Computed values

Formula, Symmetry, Functional, m_h* along a [m₀], Hole mass parallel to the c-axis [m₀]
La4CrOSe6, Pmn21, r2SCAN meta-GGA, 1.8, 2.1